Calculated properties

According to DFT (r2SCAN), K5Na2Mg7H8F13 (space group P-4m2, #115) has an E_f of -2.32 eV per atom.
At the r²SCAN+U and HSE06 level, KMnF4 (space group P21/c) shows a band center of the strongest IR absorption of 637 cm^-1, an intensity of the strongest IR band of 351 km/mol, a combined IR intensity of all vibrational modes of 1492 km/mol and a maximum polar LO phonon wavenumber of 712 cm^-1.
According to DFT (r2SCAN), ScHf3N2 (space group P-3m1, #164) has an E_f of -1.34 eV per atom.
At the DFT (r2SCAN) level, a neutral O vacancy in LaLuO3 (space group Pnma) (site 8d at 0.2 0.56 0.69, O-rich) shows a formation energy of the unrelaxed defect of 6.96 eV and a total moment difference (final − initial) of 0.0 μB.
At the DFT (r2SCAN) level, La6CoPd2 (space group P21/c, #14) shows a volume scaling exponent of the magnetic moment of 4.39 and a bulk modulus (K) of 33.8 GPa.
According to rev-vdW-DF2, Ge2Te3 (space group Pnma) has an E_f of -0.02 eV per atom.
At the DFT (r2SCAN) level, a (011)-oriented surface of Y2Cu(SO4)2(TeO3)2 (space group P-1, #2) (a half layer of O termination above a half layer of S2O2, O, a half layer of O and Y, from the bulk band edges) shows a surface ionization potential of 8.64 eV.
At the DFT (r2SCAN) level, Eu5Si3O12F (space group P-1, #2) shows a closest Si–O contact distance of 1.62 Å, a closest Eu–O contact distance of 2.35 Å and a closest Eu–F contact distance of 2.39 Å.
At the DFT (r2SCAN) level, V5W7 (space group C2/m, #12) shows a density of states at the Fermi level of 0.60 per eV per atom.
At the r²SCAN with HSE06 band edges level, Mg substituting for Bi (Mg_Bi) in Bi10O12(SeO4)3 (space group C2, #5) (on the 4c site with fractional coordinates (0.24, 0.5, 0.82)) (remark: further charges may be stable) shows a trap level Et − Ev (2+/1+) of 1.13 eV, a trap depth Ec − Et (2+/1+) of 2.77 eV, a trap level Et − Ev (1+/1-) of 1.17 eV and a trap depth Ec − Et (1+/1-) of 2.74 eV.
According to DFT (r2SCAN), CuAu-ordered In0.5Ga0.5P (space group P-4m2, #115) has an average linear thermal expansion coefficient at 100 K of 1.5 10⁻⁶/K, an average linear thermal expansion coefficient at 200 K of 4.2 10⁻⁶/K, an average linear thermal expansion coefficient at 300 K of 5.3 10⁻⁶/K, an average linear thermal expansion coefficient at 400 K of 5.7 10⁻⁶/K, an average linear thermal expansion coefficient at 500 K of 5.9 10⁻⁶/K and an average linear thermal expansion coefficient at 700 K of 6.1 10⁻⁶/K.
According to DFT (r2SCAN), ordered Hg0.25Zn0.75Se0.75Te0.25 (space group Imm2, #44) has an E_f of -0.61 eV per atom.
According to DFT (r2SCAN), Hf3Ir2Sn3 (space group P-62m, #189) has a calculated band-gap energy of 0.00 eV.
According to hybrid DFT (HSE06), a missing Zn atom (V_Zn) in Y2ZnO4 (space group C2/m, #12) has a trap level Et − Ev (2+/1+) of 0.72 eV and a trap depth Ec − Et (2+/1+) of 3.91 eV.
According to DFT (r2SCAN), Ti5Ta5Ge6 (space group Amm2) has a spectral reflectance R(λ) at 450 nm of 48 %, a spectral reflectance R(λ) at 550 nm of 51 %, a spectral reflectance R(λ) at 633 nm of 52 % and a spectral reflectance R(λ) at 650 nm of 52 %.
According to DFT (r2SCAN), Sc3Zn2Al (space group Cmmm) has a surface energy γ of the lowest-energy face in its most stable termination of 1.35 J/m2.
At the DFT (r2SCAN) level, Na2BO2(OH) (space group Pnma, #62) (300 K) shows a median group velocity vg of the heat carriers in the direction of maximum thermal conductivity of 2.3 km/s.
According to revTPSS, double perovskite Ca2LaNbO6 (ε_[001] = -0.5%, uniaxial) has a calculated band-gap energy of 3.37 eV.
According to DFT (r2SCAN), ZnS (space group R3m, #160) (+1.5% (0001) biaxial strain) has a wavenumber of the lowest-lying optical phonon at the Brillouin zone centre (negative if imaginary) of 58.18 cm^-1.
According to DFT (r2SCAN), CsCl-type YbRu has a Re εr at 633 nm wavelength of -7.2 and an absorptive part ε2 of the complex permittivity for 633 nm light of 12.
At the r²SCAN+rVV10 level, BiGeTe3 (space group P-31m, #162) (temperature: 300) shows a c-axis κ_lat at 300 K from first-principles Boltzmann transport (r²SCAN) of 0.93 W/m-K.
At the r²SCAN with HSE06 band edges level, N on O's site in BaGa2Ge2O8 (space group P21/c) (site 4e at 0.01 0.08 0.3) shows a number of unpaired electrons in the +1 charge state of 0.00, a number of unpaired electrons in the 0 charge state of 1 and a number of unpaired electrons in the -1 charge state of 0.00.
At the DFT (r2SCAN) level, rock-salt TiN (space group Fm-3m) shows a plasma energy ħω_p of 7.9 eV, a root mean square electron velocity on the Fermi surface of 0.74 ×10⁶ m/s, a DOS at EF summed over both spin channels of 0.41 per eV per atom, an EPC constant λ of 0.75, a transport EPC parameter of 1.03 and a λtr-weighted median phonon energy of 29 meV. In experiments on it, the plasma energy is 7 eV.
According to DFT (r2SCAN), interfacial O interstitial, WSi2(110) on Si(111) (2D concentration of 1.95×10¹⁴ atoms per cm²) (remark: another sort of site lies lower; an idealized interface; this method failed its lab check) has an electron Schottky barrier height of 0.08 eV and a Schottky barrier height to p-type material, φBp of 0.70 eV.
According to MACE-MPA-0+D3(BJ) (machine-learned potential), PbTi2SnO6 (space group R3m) (remark: doubtful: the cells may differ in a second way, such as a distortion that only some of them made, so their differences needn't come from the stated change) has a wavenumber of the lowest-lying optical phonon at the Brillouin zone centre (negative if imaginary) of 52.54 cm^-1.
According to r²SCAN+rVV10, Cs2LiTlCl6 (space group Fm-3m, #225) has a highest ν_NQR(Cl) of 14.3 MHz.
At the DFT (r2SCAN) level, Ca6Ag5Al (space group Immm, #71) shows an absorption cross section per particle volume (C_abs/V) for a small sphere immersed in water, 400 to 700 nm of 42 μm²/μm³ and an absorption cross section per particle volume (C_abs/V) for a small sphere immersed in water, 700 to 1350 nm of 5.5 μm²/μm³.
According to DFT (r2SCAN), SiP2S6 (space group R3) (remark: signs depend on the cell's orientation) has a nonlinear optical coefficient d22 of -15.9 pm/V, a nonlinear optical coefficient d33 of -5.84 pm/V, a nonlinear optical coefficient d31 of 0.44 pm/V and a nonlinear optical coefficient d11 of 0.35 pm/V.
At the r²SCAN+U level, a (101)-oriented surface of La2NiO4 (space group I4/mmm, #139) (O termination above La, from the bulk band edges) shows a surface electron affinity χ of 1.91 eV.
According to DFT (r2SCAN), K3ClF6 (space group P21/c) has a hull distance of 39 meV atom⁻¹, an atomisation energy per atom of 2.97 eV per atom and a calculated density of 2.38 g/cm^3.
According to HSE12+SOC, Al2SeSCl2 (space group P-1, #2) has a calculated direct band gap of 5.132 eV.
At the r²SCAN with HSE06 band edges level, VAu2 deposited on diamond(111) (remark: this method failed its lab check) shows a Schottky barrier Φn of 3.72 eV and a Schottky barrier Φp of 1.57 eV.